First-principles data

| Crystal | Space group | Method | Unit-cell volume (Z = 1) [Å³] |
|---|---|---|---|
| LiNb2O5 | P2/m | PBEsol | 96.18 |